Simulation summary

Tl2TiBrCl5 (space group I4mm) by r²SCAN+rVV10 → electron effective mass for density of states calculations 4.0 m0, 300 K effective density of conduction-band states N<sub>C</sub> 2e+20 cm^-3, energy separation between the two lowest conduction bands 0.00 eV, hole mass 1.4 m0, hole DOS effective mass 2.3 m0, effective valence band density of states (300 K) 8.6e+19 cm^-3
RbCoTeO<sub>6</sub> (space group P312) by HSE06 → calculated smallest direct gap 2.22 eV, calculated SOC-corrected band gap 2.14 eV
ordered Hf<sub>0.5</sub>Ti<sub>0.5</sub>GeO<sub>4</sub> (space group I-4), 1/1 superlattice by PBEsol0 → median photon energy hν for optical transitions 10.54 eV
ordered In<sub>0.5</sub>Ga<sub>0.5</sub>As<sub>0.25</sub>P<sub>0.25</sub>Sb<sub>0.5</sub> (space group P2), 1/1 superlattice by r2SCAN → E<sub>form</sub> -0.3 eV atom⁻¹
LaAuO<sub>2</sub> (space group R-3m) by r2SCAN → net magnetization 0.0 μB/atom
CoGaCrO4 (space group P4122) by r²SCAN+U → average on-site force constant of Co 190 N/m, average on-site force constant of Ga 278 N/m, average on-site force constant of Cr 387 N/m, average on-site force constant of O 234 N/m
TeBr<sub>3</sub> (space group Cm), at 1 GPa by r²SCAN+D3(BJ) → lowest zone-centre optic mode frequency (negative when imaginary) 36.49 cm-1
Tm<sub>2</sub>Cu<sub>2</sub>In (space group P4/mbm) by r2SCAN → average phonon frequency of the Tm atoms 92 cm-1, average phonon frequency of the Cu atoms 137 cm-1, average phonon frequency of the In atoms 98 cm-1
ZrTa2Ru (space group P4mm) by r²SCAN+SOC → average volume per atom 18 A^3/atom
film of ScB<sub>2</sub>(11-20) [P6/mmm] on Ag<sub>2</sub>BaGeS<sub>4</sub>(100) [I-42m] by r²SCAN+rVV10 with HSE06 band edges (remark: this method failed a lab check: a barrier's change between two metals on one substrate) → electron Schottky barrier 1.26 eV, hole Schottky barrier 0.366 eV
HgCd<sub>3</sub>S<sub>4</sub> (space group Pmn2<sub>1</sub>) by HSE06 → optical dielectric constant 5.60, n 2.37, optical anisotropy Δn 0.017, optical reflectivity at photon energies below E<sub>g</sub> 0.165, clamped-ion polarisability 29.1 Å³ per formula unit
ordered TaTiGe<sub>0.5</sub>Si<sub>0.5</sub> (space group P4mm), applied [110]–[001] shear of +2.25% by HISS+SOC → DOS within ~0.2 eV of E<sub>F</sub> 0.362 states/eV per atom, E(ε) − E(0) 2.121 meV/atom, τ 2.020 GPa
ZnZrNb<sub>2</sub>O<sub>8</sub> (space group P2), Zn monovacancy, at the chemical potential limit most favorable to the defect by r²SCAN with HSE06 band edges → defect formation energy at the valence band maximum (q = +3) -0.21 eV, defect formation energy at the valence band maximum (q = +1) 2.41 eV, defect formation energy at the valence band maximum (q = 0) 4.32 eV, defect formation energy at the valence band maximum (q = -2) 6.32 eV
hcp Cd (space group P63/mmc) by HSE06 → isotropic modulus of rigidity 25.7 GPa, isotropic Young's modulus 65.6 GPa, ν<sub>iso</sub> 0.275, elastic stiffness constant C<sub>11</sub> 110 GPa, elastic stiffness constant C<sub>12</sub> 37.5 GPa, elastic stiffness constant C<sub>13</sub> 32.5 GPa; vs expt.: shear modulus 24.12 GPa, Young's modulus 49.6 GPa (293 K), Poisson's ratio 0.295 (polycrystal), C11 121 GPa (hcp, single crystal), C12 39.8 GPa (hexagonal, single crystal, 293 K, isothermal), C13 40.6 GPa (single crystal, 298 K)
NbAu2 on Si(110) by r2SCAN → interfacial energy 0.79 J/m^2
Y2AlSn (space group Amm2) by r2SCAN → unscreened free-electron (Drude) plasma energy 3.16 eV, smallest principal Drude plasma energy ħω_p 1.70 eV, lowest plasmon energy 13.58 eV, solar absorptance α<sub>s</sub> (opaque) 54 %, T<sub>lum</sub> (film thickness 10 nm) 31 %, width of the hyperbolic region 0.00 eV
Zr<sub>2</sub>As (space group Pnma) by r2SCAN → nearest-neighbour bond length d(Zr–As) 2.72 angstrom
Ca3Ga2Sn4 (space group C2/m) by r2SCAN → average interband dielectric loss factor ε″ over the 800–2500 nm band 18
SrTiGeO<sub>5</sub> (space group P2<sub>1</sub>/c), electron transport by HSE06 with spin–orbit coupling → peak τ-scaled power factor σS²/τ at 300 K 8.5 ×10¹⁰ W/(m K² s), peak τ-scaled power factor σS²/τ at 600 K 21 ×10¹⁰ W/(m K² s), peak τ-scaled power factor σS²/τ at 900 K 34 ×10¹⁰ W/(m K² s)
SrMgSnBr<sub>6</sub> (space group P4<sub>2</sub>nm) by r²SCAN+rVV10 → electric field gradient (EFG) V<sub>zz</sub> at strontium nuclei -1.40 ×10²¹ V/m², EFG asymmetry parameter η at the Sr site 0.76, magnitude of C<sub>Q</sub>(Sr) 10.3 MHz, highest pure quadrupole resonance frequency of strontium 1.64 MHz, electric field gradient (EFG) V<sub>zz</sub> at magnesium nuclei 0.30 ×10²¹ V/m², EFG asymmetry parameter η at the Mg site 0.81
film of Th(111) [Fm-3m] on HfS<sub>2</sub>(0001) [P-3m1] by r²SCAN+rVV10 with HSE06 band edges (remark: this method failed a lab check: a barrier's change between two metals on one substrate) → electron Schottky barrier 0.26 eV, hole Schottky barrier 1.58 eV
KNa4SbO5 (space group C2/m) by r2SCAN → energy separation between the two highest valence bands 0.10 eV
BaCuP (space group P-6m2) by r2SCAN → abs. cross section per particle volume (small sphere in water, 400–700 nm) 13 μm²/μm³, abs. cross section per particle volume (small sphere in water, 700–1350 nm) 0.89 μm²/μm³
monoclinic SiAs (space group C2/m), O on As's site, site 4i at 0.33 0 0.33, in the growth that favours it most by r²SCAN+rVV10 with HSE06 band edges → ΔH<sub>f</sub> (E<sub>F</sub> = E<sub>VBM</sub> + E<sub>g</sub>/2) 2.31 eV